formula; space group; theory; remark; result
EuNiSi3; #107; DFT-r2SCAN; -; magnetic moment per formula unit 6.67 μB
MnPtAl; #194; DFT-PBE; -; total magnetic moment per formula unit 0.00 μB
γ'-MoC; -; DFT-r2SCAN; -; net magnetic moment 0.00 μB/formula unit
AgMnInS3; #1; Hartree-Fock; -; net magnetic moment 0.00 μB/formula unit
NaBiTeSe; R3m; HSE06+D3; -; net magnetic moment 0.00 μB per formula unit
Zr3BeP2; #62; DFT-r2SCAN; -; net moment 0.00 μB/formula unit
Al3SbP2; #119; r²SCAN+rVV10; -; total magnetic moment per formula unit 0.00 μB
yavapaiite-type BaMo(PO4)2; -; DFT-HSE06; -; total spin moment 0.00 μB/formula unit
FeNi2; #63; DFT-r2SCAN; -; magnetic moment 4.3 μB per formula unit
Cr2PdTe6; P-31m; DFT (LDA); other calculations of this phase find no net moment; total magnetic moment 4.99 μB/formula unit
ScNiGa3; #62; DFT-r2SCAN; -; total spin moment 0.00 μB per formula unit
Ti5NbC5; C2/m; DFT-r2SCAN; -; net magnetic moment per f.u. 0.00 Bohr magnetons
AcPd; #63; r²SCAN+rVV10; -; magnetic moment per formula unit 0.00 μB
Ag16PbMg7Ge8O32; #82; DFT-r2SCAN; -; magnetic moment 0.00 μB/formula unit
Rh3VO6; #146; r²SCAN+U; the magnetic order is undecided; magnetic moment 2.0 μB/formula unit
ilmenite-type ZnGeO3; #148; DFT-r2SCAN; -; total spin moment 0.00 μB/formula unit